DFT (r2SCAN) predicts that K3ReO2(CN)4 (P-1) has a heat capacity Cv at 50 K of 84 J/(mol K), a heat capacity Cv at 100 K of 158 J/(mol K), a heat capacity Cv at 200 K of 235 J/(mol K), a heat capacity Cv at 298 K of 269 J/(mol K), a heat capacity Cv at 600 K of 307 J/(mol K) and a heat capacity Cv at 1000 K of 326 J/(mol K).
DFT (r2SCAN) gives Ni₅As (C2/m, No. 12) an energy above the convex hull of 64 meV per atom, an atomization energy per atom of 4.42 eV/atom, a DOS(EF) of 0.99 per eV per atom, a γ_bare of 14.04 mJ/(mol K²) and a theoretical density of 9.31 g/cm³.
PBEsol+DMFT gives HfTiAg₃ (P4mm, No. 99) (keeping the HfTiCu₃ lattice) a Sommerfeld parameter γ of 9.300 mJ/(mol K²).
DFT (r2SCAN) predicts that SrAg₂Zn₂ (I4/mmm, No. 139) has an energy above the convex hull of 36 meV per atom, an atomization energy per atom of 2.31 eV/atom, a DOS(EF) of 0.45 per eV per atom, a γ_bare of 5.25 mJ/(mol K²) and a theoretical density of 6.67 g/cm³.
DFT (r2SCAN) gives La2Pd2Al3 (C2/m) an energy above the convex hull of 33 meV per atom, an atomization energy per atom of 4.61 eV/atom, a DOS(EF) of 0.64 per eV per atom, a γ_bare of 10.50 mJ/(mol K²) and a theoretical density of 6.28 g/cm³.
PBEsol+DMFT predicts that a (101) slab of TiAu₂ (I4/mmm, No. 139) (12.7 Å thick film) has a Sommerfeld parameter γ of 17.643 mJ/(mol K²).
DFT (r2SCAN) predicts that Nb3WCr8 (P3m1) has an energy above the convex hull of 210 meV per atom, an atomization energy per atom of 4.40 eV/atom, a DOS(EF) of 0.95 per eV per atom, a γ_bare of 26.9 mJ/(mol K²), a theoretical density of 8.93 g/cm³ and an E_form (SOC) of 0.201 eV/atom.
PBEsol+DMFT predicts that Zr4TiTaN6 (Amm2) (+2% biaxial strain in the (100) plane) has a Sommerfeld parameter γ of 9.59 mJ/(mol K²).
DFT (PBEsol) predicts that ordered CaS₀.₂Se₀.₈ (Immm, No. 71) has a wavenumber of the lowest-lying optical phonon at the Brillouin zone centre (negative if imaginary) of 78.62 1/cm, a mean coefficient of linear thermal expansion at T = 300 K of 14.35 ppm/°C, a Grüneisen parameter at 300 K of 1.457, a molar heat capacity at constant pressure and 300 K of 48.18 J/(mol K), an entropy at 298.15 K of 67.62 J/(mol K) and an orientationally averaged electronic relative permittivity εr,∞ of 5.720.
r²SCAN+DMFT at 600 K with a fixed double counting gives TaMn (P4/nmm) a magnetic-ion contribution to the states at the poorer edge of the DMFT gap (0 if there is no gap or a wide band sets it) of 0.00 % and an electronic heat capacity coefficient by DMFT of 10.4 mJ/(mol K²).
DFT (r2SCAN) predicts that NiPt₂ (I4/mmm, No. 139) has an energy above the convex hull of 0.0 meV per atom, an atomization energy per atom of 5.46 eV/atom, a DOS(EF) of 0.75 per eV per atom, a γ_bare of 5.31 mJ/(mol K²), a theoretical density of 17.91 g/cm³ and an E_form (SOC) of -0.111 eV/atom.
DFT (r2SCAN) gives ZrCrZn₁₁ (C2/m, No. 12) an energy above the convex hull of 57 meV per atom, an atomization energy per atom of 2.06 eV/atom, a DOS(EF) of 0.26 per eV per atom, a γ_bare of 7.8 mJ/(mol K²) and a theoretical density of 7.44 g/cm³.